DFT results

We ran HSE06 on C<sub>10</sub>H<sub>15</sub>Cl<sub>2</sub>CrO in #2 and found that its sizes of the largest moments within atomic spheres (Cr) is 0.92 μB and its sizes of the largest moments within atomic spheres (O) is 0.18 μB.
We ran HSE06 on Cs<sub>3</sub>FeO<sub>4</sub> in #44 and found that its sizes of the largest moments within atomic spheres (Fe) is 2.31 μB and its sizes of the largest moments within atomic spheres (O) is 0.14 μB.
We ran HSE06 on CrRhO4 in P21/c and found that its sizes of the largest moments within atomic spheres (Cr) is 1.94 μB, its sizes of the largest moments within atomic spheres (Rh) is 0.48 μB and its sizes of the largest moments within atomic spheres (O) is 0.19 μB.
When Na2MgMn2O6 in R-3 is calculated with HSE06, the sizes of the largest moments within atomic spheres (Mn) is 2.68 μB.
When Co<sub>2</sub>FeF<sub>6</sub> in #12 is calculated with HSE06, the sizes of the largest moments within atomic spheres (Fe) is 3.48 μB and the sizes of the largest moments within atomic spheres (Co) is 2.65 μB.
We ran HSE06 on CsRb<sub>2</sub>V<sub>3</sub>F<sub>12</sub> in #2 and found that its sizes of the largest moments within atomic spheres (V) is 1.52 μB.